Calculations on LaSeF in P-6m2 with r2SCAN yield an average on-site force constant of La of 141 N/m, an average on-site force constant of Se of 84 N/m and an average on-site force constant of F of 85 N/m. With r2SCAN, we obtain for Ti6In2P in P-62m an indium electric field gradient (V_zz) of 18.3 ×10²¹ V/m², an In-site field-gradient asymmetry parameter of 0.00, a modulus of the indium nuclear quadrupole coupling e²Qq/h of 342 MHz, a highest zero-field quadrupole resonance frequency of the In nuclei of 57.0 MHz, a phosphorus electric field gradient (V_zz) of -2.26 ×10²¹ V/m² and a P-site field-gradient asymmetry parameter of 0.00. With r2SCAN, we obtain for Ce3Pt4 in No. 148 a Bader partial charge averaged over Ce sites of 1.57 e and a Bader partial charge averaged over Pt sites of -1.18 e. With TASK, we obtain for ScRuCo2C in No. 123 (+1% (001) biaxial strain) a near-Fermi-level density of states (DOS, window half-width ≈ 0.2 eV) of 0.380 states/eV per atom, a spin polarization around the Fermi energy of -16.61 % and a maximum spin magnetic moment on a single atom of 1.108 μB.